DFT results

monoclinic LaCd2SbO6 (P2_1, No. 4) was studied in r²SCAN, where its theoretical band-gap energy equals 2.23 eV.